First-principles data

tetragonal Cr₂NiCu (P4/mmm, No. 123)
functional: PBEsol+DMFT
electronic specific heat coefficient: 16.596 mJ/(mol K²)

cubic Ca₄Fe (Pm3̄m, No. 221), in the Ca₄Pt lattice
functional: PBEsol+DMFT
electronic specific heat coefficient: 17.730 mJ/(mol K²)

orthorhombic Rh₃PtAl₄ (Pmmm, No. 47), under 6 GPa pressure
functional: PBEsol+DMFT
electronic specific heat coefficient: 4.752 mJ/(mol K²)

Ti3AlN (Pm-3m)
functional: PBEsol+DMFT
electronic specific heat coefficient: 12.220 mJ/(mol K²)

MoPtAl2 (P4/mmm)
functional: PBEsol+DMFT
electronic specific heat coefficient: 8.056 mJ/(mol K²)

hexagonal NbSe₂ (P6₃/mmc, No. 194)
functional: PBEsol+DMFT
electronic specific heat coefficient: 5.868 mJ/(mol K²)
lab value: Sommerfeld coefficient 18.51 mJ/(mol K²) (2H)

tetragonal Ni₂Cu (I4₁/amd, No. 141)
functional: PBEsol+DMFT
electronic specific heat coefficient: 28.500 mJ/(mol K²)

tetragonal Fe₄IrAl₅ (P4/mmm, No. 123)
functional: PBEsol+DMFT
electronic specific heat coefficient: 45.72 mJ/(mol K²)

rhombohedral IrCo₂NiGa₄ (R3̄m, No. 166)
functional: PBEsol+DMFT
electronic specific heat coefficient: 38.440 mJ/(mol K²)

IrNi4 (I4/mmm)
functional: PBEsol+DMFT
electronic specific heat coefficient: 42.575 mJ/(mol K²)

monoclinic NbP₄ (C2/c, No. 15)
functional: PBEsol+DMFT
electronic specific heat coefficient: 5.730 mJ/(mol K²)

hexagonal ScNbZr₆ (P6̄m2, No. 187)
functional: PBEsol+DMFT
electronic specific heat coefficient: 21.960 mJ/(mol K²)

monoclinic Co₂PdNi₂ (C2/m, No. 12)
functional: PBEsol+DMFT
electronic specific heat coefficient: 135.40 mJ/(mol K²)

tetragonal Hf₃Mn₂Pd (P4/mmm, No. 123), under biaxial strain of +2% in the (110) plane
functional: PBEsol+DMFT
electronic specific heat coefficient: 12.924 mJ/(mol K²)

T′-La₂CuO₄ (I4/mmm, No. 139), under biaxial strain of -2.25% in the (100) plane
functional: PBEsol+DMFT
electronic specific heat coefficient: 2.702 mJ/(mol K²)

monoclinic Ta₈HfVB₁₂ (C2/m, No. 12)
functional: PBEsol+DMFT
electronic specific heat coefficient: 16.92 mJ/(mol K²)

tetragonal Cr₈Pt (I4/mmm, No. 139), in the V₈Pt lattice
functional: PBEsol+DMFT
electronic specific heat coefficient: 40.140 mJ/(mol K²)

orthorhombic TaWTi₂Si₄ (Pmm2, No. 25)
functional: PBEsol+DMFT
electronic specific heat coefficient: 9.640 mJ/(mol K²)

tetragonal Pd₂B (I4/mcm, No. 140)
functional: PBEsol+DMFT
electronic specific heat coefficient: 2.676 mJ/(mol K²)

monoclinic NbFeSe₂ (P2₁/c, No. 14)
functional: PBEsol+DMFT
electronic specific heat coefficient: 37.860 mJ/(mol K²)

monoclinic Pd₃Ag₈ (C2/m, No. 12)
functional: PBEsol+DMFT
electronic specific heat coefficient: 6.39 mJ/(mol K²)

anti-CdI2-type Ti₂O, +1% uniaxial strain parallel to [11̄00]
functional: PBEsol+DMFT
electronic specific heat coefficient: 3.006 mJ/(mol K²)

tetragonal LaRhNiSnSb (P4/nmm, No. 129), (100) face, 8.8 Å thick layer
functional: PBEsol+DMFT
electronic specific heat coefficient: 5.595 mJ/(mol K²)

monoclinic Ni₃SbI₃ (Pm, No. 6), in the Zn₃SbI₃ lattice
functional: PBEsol+DMFT
electronic specific heat coefficient: 115.85 mJ/(mol K²)

epsilon carbide (Fe₃C), under biaxial strain of -1.5% in the (0001) plane
functional: PBEsol+DMFT
electronic specific heat coefficient: 39.304 mJ/(mol K²)
lab value: unstrained Fe3C (Pnma): Sommerfeld coefficient 6.24 mJ/(mol K²)

LaTi5Al4 (P4/mmm), on the lattice of LaSc5Al4
functional: PBEsol+DMFT
electronic specific heat coefficient: 65.38 mJ/(mol K²)

tetragonal V₂Pt (I4/mmm, No. 139), (001) face, 11.8 Å thick layer
functional: PBEsol+DMFT
electronic specific heat coefficient: 17.853 mJ/(mol K²)

rhombohedral PdNi₆ (R3̄m, No. 166)
functional: PBEsol+DMFT
electronic specific heat coefficient: 175.21 mJ/(mol K²)

rhombohedral BaIrRh₂In₄ (R3̄m, No. 166), under biaxial strain of +3% in the (112̄0) plane
functional: PBEsol+DMFT
electronic specific heat coefficient: 11.432 mJ/(mol K²)

La2Cr2CSi2 (I4/mmm)
functional: PBEsol+DMFT
electronic specific heat coefficient: 17.493 mJ/(mol K²)

tetragonal RuPt (I4₁/amd, No. 141)
functional: PBEsol+DMFT
electronic specific heat coefficient: 5.532 mJ/(mol K²)

tetragonal CaCuO₂ (P4/mmm, No. 123), -1.5% uniaxial strain parallel to [110]
functional: PBEsol+DMFT
electronic specific heat coefficient: 3.632 mJ/(mol K²)